formula & space group & case & functional & remark & result & measured \\
\hline
H1 K1 O1 & P2_1/c & holes & HSE06 + spin-orbit coupling & - & thermoelectric power (TEP) at 900 K with doping of 1e+18 per cubic centimetre 778 μV K⁻¹; thermoelectric power (TEP) at 900 K with doping of 1e+19 per cubic centimetre 580 μV K⁻¹; thermoelectric power (TEP) at 900 K with doping of 1e+20 per cubic centimetre 382 μV K⁻¹; thermoelectric power (TEP) at 900 K with doping of 1e+21 per cubic centimetre 187 μV K⁻¹ & - \\
Sr6Y2Al4O15 & C2 & Mg on Al's site, site 4c at 0.19 0.05 0.76 & HSE06 & - & (+/-) thermodynamic transition level above the valence band edge 1.07 eV; (+/-) thermodynamic transition level below the conduction band edge 4.66 eV & - \\
a-SiNO (atomic ratio Si:N:O = 36.4:18.2:45.5) & - & Ni_i defect, site average & HSE06 & this method failed its lab check in oxides; a learned potential made the glass; HSE06 spreads holes too much in silica & (2+/+) thermodynamic transition level above the valence band edge 0.64 eV; (2+/+) thermodynamic transition level below the conduction band edge 4.81 eV; (+/0) thermodynamic transition level above the valence band edge 3.16 eV; donor ionization energy (+/0) 2.29 eV & - \\
Ge1 O4 Sc2 & R-3m & pressure: 6 GPa & PBEsol & - & calculated band-gap energy 2.03 eV & - \\
O3 Pb2 & R-3 & - & r2SCAN+rVV10 & - & energy above the convex hull 38 meV atom⁻¹; crystal binding energy relative to isolated atoms 4.06 eV/atom; crystal density 9.08 g/cm^3; formation enthalpy with spin-orbit coupling -1.010 eV/atom & O3 Pb2 (P21/c): formation enthalpy -491.7 kJ/mol (298 K); O3 Pb2 (monoclinic, P21/c): density 10.05 g/cm³ \\
Cs2AgRhCl6 & Fm-3m & - & r²SCAN & - & calculated min. direct gap 1.007 eV & - \\
ScNiSn & P-62m & dilute Nb solute & r²SCAN & it replaces Sc; with a chemical potential of -1.41 eV for the replaced atom & E_sol relative to the pure solute element -0.04 eV & - \\
amorphous Bi53Ga21Ta18Pb8 oxide & - & - & r2SCAN with HSE06's shift & a learned potential made the glass & calculated Tauc optical gap 3.724 eV; real part of the refractive index at 633 nm 2.257 & - \\
O8 P2 Sr1 Zr1 & P-1 & Zr_i defect & DD-RSH-CAM & - & (4+/3+) thermodynamic transition level above the valence band edge 4.45 eV; (4+/3+) thermodynamic transition level below the conduction band edge 3.97 eV; (-/2-) thermodynamic transition level above the valence band edge 7.82 eV; (-/2-) thermodynamic transition level below the conduction band edge 0.60 eV & - \\
Cs4 Na1 O12 U3 & Im-3m & - & r²SCAN & - & σ_abs/V for a small spherical nanoparticle in water at λ = 400–700 nm 3.0 μm²/μm³; σ_abs/V for a small spherical nanoparticle in water at λ = 700–1350 nm 1.3 μm²/μm³ & - \\
Sn0.738S0.262O2 & P42/mnm & random alloy & r²SCAN & The cell didn't keep the structure that is given, since its atoms lie 0.29 Å (rms) from their sites, so its values are those of a distorted form; Its mixing energy is beyond any such alloy's, so the calculation probably failed & mixing energy per atom (ΔE_mix) -163.3 meV atom⁻¹; Ω (regular solution model) -2.534 eV per shared site; crystal density 5.71 g/cm^3; excess volume relative to Vegard's law 6.9 % & - \\
vaterite LuBO3 & C2/c & - & r²SCAN & - & crystal density 7.44 g/cm^3; energy relative to competing phases -42 meV atom⁻¹; crystal binding energy relative to isolated atoms 7.14 eV/atom & LuBO3 (phase not stated): density 6.9 g/cm³ \\